Simulation summary

r2SCAN+rVV10 gives Na2ScIn3Te6 (R-3m) a unit cell volume (hexagonal axes, Z = 3) of 1054 Å³.
DFT (PBEsol) gives Hf2MoWO10 (hafnium molybdenum tungsten oxide) (Pm, No. 6) a unit cell volume of 242.4 Å³, a number of formula units Z of 1 and a volume per atom of 17.32 Å³.